Simulation summary

* Y₂Pt₄AuGa₃ in P4̄m2: DFT (r2SCAN) average Bader volume of Y 15.3 Å^3, average Bader volume of Pt 23.2 Å^3, average Bader volume of Au 21.5 Å^3, average Bader volume of Ga 13.8 Å^3
* hexagonal barium zirconium selenide in P6₃/mmc: r2SCAN+rVV10 average Bader volume of Ba 29.0 Å^3, average Bader volume of Zr 13.0 Å^3, average Bader volume of Se 33.3 Å^3
* YAg₂Zn₃ in P6/mmm: DFT (r2SCAN) average Bader volume of Y 16.9 Å^3, average Bader volume of Ag 20.0 Å^3, average Bader volume of Zn 16.9 Å^3
* SrY₃Fe in Pm3̄m: DFT (r2SCAN) average Bader volume of Sr 26.1 Å^3, average Bader volume of Y 29.7 Å^3, average Bader volume of Fe 48.2 Å^3
* Mg₆AgIn in P6̄m2: DFT (r2SCAN) average Bader volume of Mg 9.4 Å^3, average Bader volume of Ag 55.1 Å^3, average Bader volume of In 55.7 Å^3
* strontium metavanadate in C2/c: DFT (r2SCAN) average Bader volume of Sr 18.0 Å^3, average Bader volume of V 7.8 Å^3, average Bader volume of O 19.1 Å^3
* TlPuS₂ in P6₃/mmc: r2SCAN+rVV10 average Bader volume of Tl 30.5 Å^3, average Bader volume of Pu 20.5 Å^3, average Bader volume of S 28.3 Å^3
* Ba₂Sr₅Ca₅ in C2/m: DFT (r2SCAN) average Bader volume of Ba 47.9 Å^3, average Bader volume of Sr 40.4 Å^3, average Bader volume of Ca 65.9 Å^3
* K2PbO3 in Cmc21: DFT (r2SCAN) average Bader volume of K 20.2 Å^3, average Bader volume of Pb 17.3 Å^3, average Bader volume of O 17.8 Å^3
* Hf₂Co₂Sn in P4/mbm: DFT (r2SCAN) average Bader volume of Hf 14.2 Å^3, average Bader volume of Co 16.4 Å^3, average Bader volume of Sn 23.3 Å^3
* Ti3Ta2Ge3 in P63/mcm: DFT (r2SCAN) average Bader volume of Ti 12.5 Å^3, average Bader volume of Ta 15.6 Å^3, average Bader volume of Ge 21.5 Å^3
* roterbärite (BiCuPdSe₃): DFT (r2SCAN) average Bader volume of Bi 26.1 Å^3, average Bader volume of Cu 14.6 Å^3, average Bader volume of Pd 19.6 Å^3, average Bader volume of Se 26.1 Å^3
* bismuth chromite in R3̄c: r2SCAN+U average Bader volume of Bi 16.5 Å^3, average Bader volume of Cr 7.4 Å^3, average Bader volume of O 11.3 Å^3
* BaBi₂S₄ in Cmcm: r2SCAN+rVV10 average Bader volume of Ba 26.5 Å^3, average Bader volume of Bi 21.9 Å^3, average Bader volume of S 30.0 Å^3
* La4In2S in C2/m: DFT (r2SCAN) average Bader volume of La 29.3 Å^3, average Bader volume of In 40.7 Å^3, average Bader volume of S 27.7 Å^3
* Sr₂PdAuSb₂ in P6̄m2: r2SCAN+rVV10 average Bader volume of Sr 19.8 Å^3, average Bader volume of Pd 27.0 Å^3, average Bader volume of Au 30.0 Å^3, average Bader volume of Sb 33.9 Å^3
* Mg₃Ru₃Ge₂Si in P6̄2m: DFT (r2SCAN) average Bader volume of Mg 5.2 Å^3, average Bader volume of Ru 21.2 Å^3, average Bader volume of Ge 21.4 Å^3, average Bader volume of Si 12.2 Å^3
* Hf₃Au₂Al in Fd3̄m: DFT (r2SCAN) average Bader volume of Hf 18.1 Å^3, average Bader volume of Au 26.1 Å^3, average Bader volume of Al 8.2 Å^3
* La₂Co₄GaAl in P3̄m1: DFT (r2SCAN) average Bader volume of La 25.8 Å^3, average Bader volume of Co 18.6 Å^3, average Bader volume of Ga 19.6 Å^3, average Bader volume of Al 11.8 Å^3
* Bi₃AlSb₂O₁₁ in Pc: DFT (r2SCAN) average Bader volume of Bi 17.6 Å^3, average Bader volume of Al 3.3 Å^3, average Bader volume of Sb 8.9 Å^3, average Bader volume of O 12.6 Å^3
* LaSc₄Cu₅ in P4/mmm: DFT (r2SCAN) average Bader volume of La 23.3 Å^3, average Bader volume of Sc 11.7 Å^3, average Bader volume of Cu 22.3 Å^3
* AcZn₂AlSi in Imm2: DFT (r2SCAN) average Bader volume of Ac 25.2 Å^3, average Bader volume of Zn 18.6 Å^3, average Bader volume of Al 13.1 Å^3, average Bader volume of Si 25.8 Å^3
* SrNdCuS₃ in Pnma: DFT (r2SCAN) average Bader volume of Sr 18.9 Å^3, average Bader volume of Nd 18.6 Å^3, average Bader volume of Cu 13.7 Å^3, average Bader volume of S 29.0 Å^3
* Rb₃Li₃Sb₂ in R3̄m: r2SCAN+rVV10 average Bader volume of Rb 33.6 Å^3, average Bader volume of Li 5.1 Å^3, average Bader volume of Sb 84.7 Å^3
* La₂Rh₅Cu₂Sb in P4/mbm: DFT (r2SCAN) average Bader volume of La 18.8 Å^3, average Bader volume of Rh 18.3 Å^3, average Bader volume of Cu 11.7 Å^3, average Bader volume of Sb 20.7 Å^3
* HfZr₂Ni₂Pt₂As₄ in Pm: DFT (r2SCAN) average Bader volume of Hf 13.3 Å^3, average Bader volume of Zr 13.6 Å^3, average Bader volume of Ni 12.7 Å^3, average Bader volume of Pt 21.3 Å^3, average Bader volume of As 20.1 Å^3
* Eu₄OI₆ in P6₃mc: r2SCAN+rVV10 average Bader volume of Eu 21.3 Å^3, average Bader volume of O 15.9 Å^3, average Bader volume of I 44.3 Å^3
* orthorhombic zinc monoantimonide: DFT (r2SCAN) average Bader volume of Zn 17.5 Å^3, average Bader volume of Sb 31.4 Å^3
* CdFe(SO₄)₂ in C2/m: r2SCAN+U average Bader volume of Cd 14.3 Å^3, average Bader volume of Fe 9.7 Å^3, average Bader volume of S 3.5 Å^3, average Bader volume of O 14.5 Å^3
* Ga₂CrPuO₈ in Cmmm: r2SCAN+U average Bader volume of Ga 7.1 Å^3, average Bader volume of Cr 6.8 Å^3, average Bader volume of Pu 13.7 Å^3, average Bader volume of O 11.9 Å^3
* C12H18NiO4 in P-1: r2SCAN+rVV10 average Bader volume of Ni 11.1 Å^3, average Bader volume of H 6.4 Å^3, average Bader volume of C 9.0 Å^3, average Bader volume of O 14.1 Å^3
* Ti₄VIn₃ in P4/mmm: DFT (r2SCAN) average Bader volume of Ti 13.6 Å^3, average Bader volume of V 16.3 Å^3, average Bader volume of In 24.6 Å^3